Calculated properties

formula; symmetry; theory; result
Co9P; C2/m; r2SCAN; mean atomic volume 11 Å3/atom
Ca2BrClF2; P4mm; evGW0; computed E_g 8.8 eV
Co2Cu; R-3m; r2SCAN; "volumetric mass density 9.17 g/cc; E_coh 4.39 eV atom⁻¹; DOS at the Fermi level 0.43 per eV per atom"
GeAsP; Pmc2_1; r2SCAN; electron effective mass m* 0.56 m₀